trigonal YScGaN3 (No. 156) (-2.25% equibiaxial strain in (0001)) was studied in DFT-LDA, where its CBM effective mass equals 0.34 m₀.

Within DFT (PBE), Na2Te (Fm-3m) (at 2 GPa) is found to have a CBM effective mass of 0.22 m₀.

hexagonal NaScF4 (No. 174) (under biaxial strain of +2% in the (11-20) plane, other dimensions fixed) was studied in DFT-LDA (remark: doubtful), where its CBM effective mass equals 7.59 m₀.

Within DFT (PBE), zinc-blende ZnSe (F-43m) is found to have a CBM effective mass of 0.10 m₀. As measured, it has an electron mass of 0.147 m_e (single crystal, polaron mass, two-photon magnetoabsorption).

Within r2SCAN+rVV10, orthorhombic SrAg2GeS4 (No. 23) is found to have a CBM effective mass of 0.27 m₀.

Within SCAN, nitratine (NaNO3) (No. 167) (under 2.5 GPa pressure) is found to have a CBM effective mass of 2.64 m₀.

Within DFT (PBEsol), rhombohedral MgCN2 (No. 166) (under biaxial strain of +2.4% in the (0001) plane, other dimensions fixed) is found to have a CBM effective mass of 0.94 m₀.

orthorhombic Al4PAs3 (No. 25) was studied in DFT (PBEsol), where its CBM effective mass equals 0.30 m₀.

wurtzite MgSe (No. 186) was studied in MS2, where its CBM effective mass equals 0.22 m₀.

Within DFT-LDA, c-BP (under 8 GPa pressure) is found to have a CBM effective mass of 0.31 m₀. In the lab, BP (zincblende, F-43m) at ambient pressure shows an electron mass of 0.67 m_e (300 K).

Within DFT (PBEsol), K4BrF3 (Pm-3m) is found to have a CBM effective mass of 0.50 m₀.

Within DFT (r2SCAN), rhombohedral GeTe (+2% equibiaxial strain in (0001)) is found to have a CBM effective mass of 0.22 m₀.

Within DFT (PBEsol), rock-salt CaSe is found to have a CBM effective mass of 0.37 m₀.

Within DFT (PBEsol), trigonal ZnSiN2 (No. 156) (under 3 GPa pressure) is found to have a CBM effective mass of 0.24 m₀.

Within r2SCAN+rVV10, monoclinic Tl2CaHfS4 (No. 15) is found to have a CBM effective mass of 0.97 m₀.

cubic BAs (F-43m) (+0.8% biaxial strain in the (111) plane) was studied in DFT (PBE), where its CBM effective mass equals 0.30 m₀.

ScGaAl2N4 (P4mm) was studied in PW91 (remark: doubtful), where its CBM effective mass equals 0.24 m₀.

Within DFT (PBEsol), orthorhombic InAl5P2As4 (No. 25) is found to have a CBM effective mass of 0.30 m₀.

Within DFT (PBEsol), chalcopyrite CuGaTe2 is found to have a CBM effective mass of 0.04 m₀.

Within DFT-LDA, tetragonal InScN2 (No. 115) is found to have a CBM effective mass of 0.28 m₀.

trigonal RbLaCd3Se5 (No. 156) was studied in r2SCAN+rVV10, where its CBM effective mass equals 0.20 m₀.

trigonal LaYS3 (No. 156) was studied in DFT (PBEsol) (remark: doubtful), where its CBM effective mass equals 0.62 m₀.

beta-TeO3 was studied in DFT (r2SCAN), where its CBM effective mass equals 0.59 m₀.

Bi2TeS2 (R3m) was studied in r2SCAN+D4, where its CBM effective mass equals 0.31 m₀.